crystal & symmetry & functional & result \\
\hline
AuFeO & Cm & r²SCAN & DOS at the Fermi level (SOC included) 0.49 per eV per atom \\
Ir$_{8}$Ru & I4/mmm & r²SCAN & DOS at the Fermi level (SOC included) 0.77 per eV per atom; binding energy per atom relative to free atoms (SOC included) 6.40 eV per atom \\
Ir$_{5}$Nb$_{4}$Hf & P4/mmm & r²SCAN & DOS at the Fermi level (SOC included) 0.74 per eV per atom; binding energy per atom relative to free atoms (SOC included) 6.97 eV per atom \\
trigonal Ge$_{2}$Sb$_{2}$Te$_{5}$ & - & r2SCAN+rVV10 & DOS at the Fermi level (SOC included) 0.03 per eV per atom \\
Au5GaSb & P4/mmm & r²SCAN & DOS at the Fermi level (SOC included) 0.31 per eV per atom \\
MnTa$_{2}$B$_{2}$ & Immm & r²SCAN & DOS at the Fermi level (SOC included) 0.44 per eV per atom; binding energy per atom relative to free atoms (SOC included) 6.80 eV per atom \\
Sn$_{2}$Mg$_{3}$La$_{2}$ & C2/m & r²SCAN & DOS at the Fermi level (SOC included) 0.65 per eV per atom \\
Th3In5 & Cmcm & r²SCAN & DOS at the Fermi level (SOC included) 0.48 per eV per atom \\